Calculated properties

KDyC2O6 (space group C2/c) was studied in DFT (r2SCAN), where its energy separation ΔE to the next valence band equals 0.37 eV.
Within r2SCAN+rVV10, GaLaBa2Se5 (space group Cmc21) is found to have an energy separation ΔE to the next valence band of 0.00 eV.
Within r2SCAN+rVV10, C18H15BrNO3P (space group P-1) is found to have an energy separation ΔE to the next valence band of 0.20 eV.
Within DFT (r2SCAN), Sn3WP6O24 (space group R3) is found to have an energy separation ΔE to the next valence band of 0.00 eV.
Ti2Lu2O7 (space group P21) was studied in DFT (r2SCAN), where its energy separation ΔE to the next valence band equals 0.00 eV.
Within r2SCAN+rVV10, C18H13NO (space group C2/c) is found to have an energy separation ΔE to the next valence band of 0.00 eV.
Within DFT (r2SCAN), ordered Ba0.5Sr0.5TiO3 (space group P4/mmm) is found to have an energy separation ΔE to the next valence band of 0.00 eV.
ZnRb2O2 (space group P21/c) was studied in DFT (r2SCAN), where its energy separation ΔE to the next valence band equals 0.00 eV.
Within DFT (r2SCAN), Ca2VO7As (space group Cm) is found to have an energy separation ΔE to the next valence band of 0.06 eV.
Within r2SCAN+rVV10, ZrLi2Cl6 (space group P-31c) is found to have an energy separation ΔE to the next valence band of 0.10 eV.
Within r2SCAN+rVV10, GaTe (space group R-3m) is found to have an energy separation ΔE to the next valence band of 1.12 eV.
KCuPdO2 (space group Imma) was studied in DFT (r2SCAN), where its energy separation ΔE to the next valence band equals 0.14 eV.
Within r2SCAN+rVV10, ordered BaTe0.8Se0.2 (space group Immm) is found to have an energy separation ΔE to the next valence band of 0.00 eV.
C9H8INO2S (space group P-1) was studied in r2SCAN+rVV10, where its energy separation ΔE to the next valence band equals 0.11 eV.
Within r2SCAN+rVV10, Lu2CBr2 (space group R-3m) is found to have an energy separation ΔE to the next valence band of 0.00 eV.
Within r2SCAN+rVV10, In2Te3 (space group Imm2) is found to have an energy separation ΔE to the next valence band of 0.66 eV.